First-principles data

amorphous Al0.68P0.14Si0.11B0.07O1.69; r2SCAN+rVV10 (remark: a learned potential made the glass); phonon entropy at 300 K: 1.64 k_B per atom; zero-point vibrational energy (ZPVE): 98.8 meV/atom
amorphous silicon-hydrogen (56 at.% Si and 44 at.% H, density 1.948 g/cm³); r2SCAN+rVV10 (remark: a learned potential made the glass); phonon entropy at 300 K: 1.73 k_B per atom; zero-point vibrational energy (ZPVE): 127 meV/atom
amorphous S0.68Sb0.24Ge0.08; r2SCAN+rVV10 (remark: a learned potential made the glass); phonon entropy at 300 K: 4.16 k_B per atom; zero-point vibrational energy (ZPVE): 36.6 meV/atom
amorphous hafnium silicon zirconium oxynitride (Si/(Hf+Si+Zr) = 0.19, Zr/(Hf+Si+Zr) = 0.09, N/(N+O) = 0.5); r2SCAN+rVV10 (remark: a learned potential made the glass); phonon entropy at 300 K: 2.29 k_B per atom; zero-point vibrational energy (ZPVE): 75.3 meV/atom